DFT results

DFT-r2SCAN run on Gd6SeO12 [R-3, no. 148] finished: conventional cell volume (hexagonal axes, 57 atoms) = 786.0 Å³, volume per atom = 13.79 Å³
DFT-r2SCAN run on CsSrBi [P4/nmm] finished: conventional cell volume (6 atoms) = 303.5 Å³, volume per atom = 50.59 Å³
DFT-PBEsol run on ZnAlB4 [Immm, no. 71] finished: conventional cell volume (Z = 2) = 103.9 Å³, volume per atom = 8.655 Å³
r2SCAN+rVV10 run on Ba3TaAs3O [Pnma, no. 62] finished: conventional cell volume = 1012 Å³, number of formula units Z = 4
rev-vdW-DF2 run on Sr4CoAu [P4/mmm, no. 123] finished: conventional cell volume = 201.7 Å³, number of atoms in the cell = 6
r2SCAN+SOC run on Pt5Ga3 [Pbam] finished: conventional cell volume = 237.6 Å³, number of formula units Z = 2
PET-OMat-S (machine-learned potential) run on InAl4Sb5 [Imm2, no. 44] finished: conventional cell volume (20 atoms) = 627.3 Å³
DFT-r2SCAN run on La2Zr2O5S2 [I4/mmm, no. 139] finished: conventional cell volume = 396.0 Å³, number of atoms in the cell = 22
DFT-r2SCAN run on LaNi2Al3 [P6/mmm, no. 191] finished: conventional cell volume = 101.0 Å³, number of formula units Z = 1
DFT-PBE run on TlF [P213] finished: conventional cell volume (Z = 4) = 198.3 Å³
revTPSS run on NiAs-type PdSb finished: conventional cell volume (Z = 2) = 80.41 Å³, volume per atom = 20.10 Å³
PET-OMat-S (machine-learned potential) run on BaAu2 [P6/mmm, no. 191] finished: conventional cell volume (Z = 1) = 88.15 Å³
DFT-r2SCAN run on Li3ErSb2 [P-3m1, no. 164] finished: conventional cell volume = 125.7 Å³, number of atoms in the cell = 6
DFT-r2SCAN run on BaY2TiO6 [Pnma, no. 62] finished: conventional cell volume (40 atoms) = 612.4 Å³, volume per atom = 15.31 Å³
DFT (LDA) run on Ga4AlPAs4 [R3m, no. 160] finished: conventional cell volume (hexagonal axes) = 651.8 Å³, number of atoms in the cell = 30
DFT-PBE run on Hf2TiN3 [I4/mmm, no. 139] finished: conventional cell volume (12 atoms) = 134.4 Å³, volume per atom = 11.20 Å³